Calculated properties

r²SCAN+rVV10 predicts that WAu4 (I4/m) has a cell volume (10 atoms) of 167.5 Å³.
DFT (r2SCAN) gives V4Pd5Cu (P4/m) a cell volume (Z = 1) of 143.2 Å³.
r²SCAN+SOC predicts that CsCl-type SiRu (#221) has a cell volume of 24.72 Å³ and a number of formula units Z of 1.
GFN1-xTB (tight binding) gives GaB₅N₃P₃ (#38) (remark: doubtful: it relaxed to a cell whose proportions differ from the given one's by over 8%) a cell volume (Z = 2) of 310.3 Å³.
PET-MAD-S 1.6 (machine-learned potential) gives Hg₅S₂Se₃ (#8) a cell volume of 565.5 Å³, a number of formula units Z of 2 and a volume per atom of 28.27 Å³.
MACE-MPA-0 (machine-learned potential) gives LaInOTe (R3m) a cell volume (hexagonal axes) of 324.5 Å³ and a number of atoms in the cell of 12.
r²SCAN+D3(BJ)-ATM gives NbWSbP (#44) a cell volume of 141.6 Å³ and a number of atoms in the cell of 8.
PET-OMAD-S (machine-learned potential) predicts that cubic aluminum phosphide has a cell volume (Z = 4) of 163.7 Å³.
r²SCAN+rVV10 gives InGaTe₂ (#186) a cell volume of 262.9 Å³, a number of formula units Z of 2 and a volume per atom of 32.86 Å³.
DFT (r2SCAN) gives Sc₅Pt₉Ge₇ (#174) a cell volume (21 atoms) of 354.1 Å³.
DFT (PBEsol) predicts that YScAlN₃ (#44) has a cell volume of 137.3 Å³ and a number of formula units Z of 2.
EAM (force field) predicts that Co₃Cu (#123) has a cell volume (4 atoms) of 45.25 Å³.
DFT (r2SCAN) gives Ba2MgAgAu (P4/nmm) a cell volume of 348.2 Å³ and a number of atoms in the cell of 10.
r²SCAN+rVV10 gives lanthanum tritelluride (#63) a cell volume of 519.5 Å³ and a number of atoms in the cell of 16.
DFT (r2SCAN) gives Li2Ce3P2O4 (I4/mmm) a cell volume (Z = 2) of 338.8 Å³.
PET-OMat-S (machine-learned potential) gives SnSi₃Ge₂C₂ (#6) a cell volume of 128.5 Å³, a number of atoms in the cell of 8 and a volume per atom of 16.06 Å³.
MACE-MPA-0 (machine-learned potential) gives MnP-type WP (Pnma) a cell volume of 116.9 Å³ and a number of atoms in the cell of 8.
DFT (r2SCAN) gives Mg₂CrVN₄ (#10) a cell volume (8 atoms) of 73.20 Å³.
r²SCAN+D4 predicts that beta-gallium(II) sulfide has a cell volume (8 atoms) of 172.6 Å³.
MS2 predicts that HfRh₃B (#221) has a cell volume of 67.70 Å³, a number of formula units Z of 1 and a volume per atom of 13.54 Å³.
MACE-MPA-0 (machine-learned potential) predicts that Nb₃Co₃Cu₂Al₄ (#21) has a cell volume of 346.3 Å³ and a number of formula units Z of 2.
PET-OMAD-S (machine-learned potential) gives Nb₈Au (#139) a cell volume of 315.2 Å³ and a number of atoms in the cell of 18.
r²SCAN+rVV10+SOC predicts that HfZr₅Ga₃N₃ (#8) has a cell volume (24 atoms) of 381.4 Å³.
DFT (PBE) predicts that spinel ZnCo₂S₄ has a cell volume (56 atoms) of 893.8 Å³ and a volume per atom of 15.96 Å³.
DFT (r2SCAN) gives In₂Ga₂AlSb₅ (#44) a cell volume of 627.9 Å³ and a number of formula units Z of 2.
DFT (PBEsol) predicts that BaAgAs (#194) has a cell volume (6 atoms) of 161.4 Å³.
PBE+U predicts that V₃Mn₃O₈ (#166) has a cell volume (hexagonal axes) of 493.9 Å³ and a number of formula units Z of 3.
DFT (PBE) predicts that RuCoPdSi6 (I4mm) has a cell volume (Z = 2) of 264.4 Å³.
DFT (r2SCAN) gives ZrTi2Pd4Sb4 (Pm) a cell volume of 219.6 Å³ and a number of atoms in the cell of 11.
DFT (r2SCAN) gives Ca₃SiO (#74) a cell volume (20 atoms) of 417.7 Å³.
PBE+D3(BJ) predicts that SnGe (Pmma) has a cell volume of 117.1 Å³ and a number of atoms in the cell of 4.
PET-OMat-S (machine-learned potential) predicts that SnCN₂H₅Cl₃ (#38) has a cell volume of 404.3 Å³ and a number of formula units Z of 2.